Computed values

Y13Lu3O24 in C2 | r²SCAN shifted to the HSE06 gap | onset of direct absorption at 1 per μm: 5.70 eV | computed onset above band gap: 0.10 eV | onset of direct absorption at 10 per μm: 6.48 eV | direct absorption at 589 nm: 0.00 per μm | efficiency of an ideal solar cell 0.5 μm thick by direct absorption: 0.0 %
CoTlF4 in C2/c | r²SCAN+U shifted to the HSE06 gap | onset of direct absorption at 1 per μm: 2.77 eV | computed onset above band gap: 0.02 eV | onset of direct absorption at 10 per μm: 2.87 eV | direct absorption at 589 nm: 0.00 per μm | efficiency of an ideal solar cell 0.5 μm thick by direct absorption: 7.5 %
Fr2NbOF5 in I4mm | r²SCAN shifted to the HSE06 gap | onset of direct absorption at 1 per μm: 6.39 eV | computed onset above band gap: 0.09 eV | onset of direct absorption at 10 per μm: 7.31 eV | direct absorption at 589 nm: 0.00 per μm | efficiency of an ideal solar cell 0.5 μm thick by direct absorption: 0.0 %
CrInLi2O4 in I-4m2 | r²SCAN+U shifted to the HSE06 gap | onset of direct absorption at 1 per μm: 4.61 eV | computed onset above band gap: 0.30 eV | onset of direct absorption at 10 per μm: 5.54 eV | direct absorption at 589 nm: 0.00 per μm | efficiency of an ideal solar cell 0.5 μm thick by direct absorption: 0.0 %
C13H18N4O3 in C2/c | r²SCAN+rVV10 shifted to the HSE06 gap | onset of direct absorption at 1 per μm: 5.12 eV | computed onset above band gap: 0.70 eV | onset of direct absorption at 10 per μm: 5.39 eV | direct absorption at 589 nm: 0.00 per μm | efficiency of an ideal solar cell 0.5 μm thick by direct absorption: 0.0 %
Hf2P2O12S in Cc | r²SCAN shifted to the HSE06 gap | onset of direct absorption at 1 per μm: 6.96 eV | computed onset above band gap: 0.06 eV | onset of direct absorption at 10 per μm: 7.20 eV | direct absorption at 589 nm: 0.00 per μm | efficiency of an ideal solar cell 0.5 μm thick by direct absorption: 0.0 %
AcSCl in P2_1/c | r²SCAN+rVV10 shifted to the HSE06 gap | onset of direct absorption at 1 per μm: 4.48 eV | computed onset above band gap: 0.09 eV | onset of direct absorption at 10 per μm: 4.65 eV | direct absorption at 589 nm: 0.00 per μm | efficiency of an ideal solar cell 0.5 μm thick by direct absorption: 0.0 %
BaSrOTe in Cmcm | r²SCAN+rVV10 shifted to the HSE06 gap | onset of direct absorption at 1 per μm: 3.23 eV | computed onset above band gap: 0.28 eV | onset of direct absorption at 10 per μm: 3.70 eV | direct absorption at 589 nm: 0.00 per μm | efficiency of an ideal solar cell 0.5 μm thick by direct absorption: 2.4 %
C10H14S2 in C2/c | r²SCAN+rVV10 shifted to the HSE06 gap | onset of direct absorption at 1 per μm: 4.63 eV | computed onset above band gap: 0.45 eV | onset of direct absorption at 10 per μm: 5.02 eV | direct absorption at 589 nm: 0.00 per μm | efficiency of an ideal solar cell 0.5 μm thick by direct absorption: 0.0 %
SrRb4Br6 in R-3c | r²SCAN+rVV10 shifted to the HSE06 gap | onset of direct absorption at 1 per μm: 5.53 eV | computed onset above band gap: 0.04 eV | onset of direct absorption at 10 per μm: 6.43 eV | direct absorption at 589 nm: 0.00 per μm | efficiency of an ideal solar cell 0.5 μm thick by direct absorption: 0.0 %
GaRbCs2O3 in C2/m | r²SCAN shifted to the HSE06 gap | onset of direct absorption at 1 per μm: 4.48 eV | computed onset above band gap: 0.32 eV | onset of direct absorption at 10 per μm: 5.10 eV | direct absorption at 589 nm: 0.00 per μm | efficiency of an ideal solar cell 0.5 μm thick by direct absorption: 0.0 %
C7H6Br2N4Zn in P2_1/c | r²SCAN+rVV10 shifted to the HSE06 gap | onset of direct absorption at 1 per μm: 4.40 eV | computed onset above band gap: 0.18 eV | onset of direct absorption at 10 per μm: 4.70 eV | direct absorption at 589 nm: 0.00 per μm | efficiency of an ideal solar cell 0.5 μm thick by direct absorption: 0.0 %
ZrNa2PoO6 in R-3 | r²SCAN shifted to the HSE06 gap | onset of direct absorption at 1 per μm: 2.95 eV | computed onset above band gap: 0.30 eV | onset of direct absorption at 10 per μm: 3.41 eV | direct absorption at 589 nm: 0.00 per μm | efficiency of an ideal solar cell 0.5 μm thick by direct absorption: 4.7 %
BaNb2O11P2 in R-3m | r²SCAN shifted to the HSE06 gap | onset of direct absorption at 1 per μm: 3.79 eV | computed onset above band gap: 0.28 eV | onset of direct absorption at 10 per μm: 4.37 eV | direct absorption at 589 nm: 0.00 per μm | efficiency of an ideal solar cell 0.5 μm thick by direct absorption: 0.3 %
BiLaCa2O6 in R-3 | r²SCAN shifted to the HSE06 gap | onset of direct absorption at 1 per μm: 4.16 eV | computed onset above band gap: 0.25 eV | onset of direct absorption at 10 per μm: 4.22 eV | direct absorption at 589 nm: 0.00 per μm | efficiency of an ideal solar cell 0.5 μm thick by direct absorption: 0.0 %
C16H16CuN2O10 in P-1 | r²SCAN+rVV10 shifted to the HSE06 gap | onset of direct absorption at 1 per μm: 3.08 eV | computed onset above band gap: 0.32 eV | onset of direct absorption at 10 per μm: 3.69 eV | direct absorption at 589 nm: 0.00 per μm | efficiency of an ideal solar cell 0.5 μm thick by direct absorption: 2.8 %
CdNiF5 in C2/c | r²SCAN+U shifted to the HSE06 gap | onset of direct absorption at 1 per μm: 3.24 eV | computed onset above band gap: 0.25 eV | onset of direct absorption at 10 per μm: 4.18 eV | direct absorption at 589 nm: 0.00 per μm | efficiency of an ideal solar cell 0.5 μm thick by direct absorption: 2.2 %
Mo6ThK8O24 in P-1 | r²SCAN shifted to the HSE06 gap | onset of direct absorption at 1 per μm: 5.57 eV | computed onset above band gap: 0.02 eV | onset of direct absorption at 10 per μm: 5.84 eV | direct absorption at 589 nm: 0.00 per μm | efficiency of an ideal solar cell 0.5 μm thick by direct absorption: 0.0 %
C4H10Cl2N6O4Zn in P2_1/c | r²SCAN+rVV10 shifted to the HSE06 gap | onset of direct absorption at 1 per μm: 6.27 eV | computed onset above band gap: 0.15 eV | onset of direct absorption at 10 per μm: 6.52 eV | direct absorption at 589 nm: 0.00 per μm | efficiency of an ideal solar cell 0.5 μm thick by direct absorption: 0.0 %
InZnAgF6 in P-31c | r²SCAN shifted to the HSE06 gap | onset of direct absorption at 1 per μm: 4.17 eV | computed onset above band gap: 0.60 eV | onset of direct absorption at 10 per μm: 7.09 eV | direct absorption at 589 nm: 0.00 per μm | efficiency of an ideal solar cell 0.5 μm thick by direct absorption: 0.1 %
GaBiSr3O6 in P2_1/c | r²SCAN shifted to the HSE06 gap | onset of direct absorption at 1 per μm: 3.99 eV | computed onset above band gap: 0.52 eV | onset of direct absorption at 10 per μm: 4.15 eV | direct absorption at 589 nm: 0.00 per μm | efficiency of an ideal solar cell 0.5 μm thick by direct absorption: 0.0 %
BePbSiO4 in Cm | r²SCAN shifted to the HSE06 gap | onset of direct absorption at 1 per μm: 5.51 eV | computed onset above band gap: 0.22 eV | onset of direct absorption at 10 per μm: 5.72 eV | direct absorption at 589 nm: 0.00 per μm | efficiency of an ideal solar cell 0.5 μm thick by direct absorption: 0.0 %
PtO2(O2) in C2/m | r²SCAN+rVV10 shifted to the HSE06 gap | onset of direct absorption at 1 per μm: 3.84 eV | computed onset above band gap: 0.43 eV | onset of direct absorption at 10 per μm: 3.95 eV | direct absorption at 589 nm: 0.00 per μm | efficiency of an ideal solar cell 0.5 μm thick by direct absorption: 0.3 %
Ca2(SO4)2·H2O in C2 | r²SCAN shifted to the HSE06 gap | onset of direct absorption at 1 per μm: 8.57 eV | computed onset above band gap: 0.70 eV | onset of direct absorption at 10 per μm: 9.11 eV | direct absorption at 589 nm: 0.00 per μm | efficiency of an ideal solar cell 0.5 μm thick by direct absorption: 0.0 %